Computed values

HSE06 hybrid DFT run on ZrTi3Nb3, (001) film, about 15 Å thick (on the ordered crystal's own axes), with Hf for the outermost Zr finished: work function φ = 3.3 eV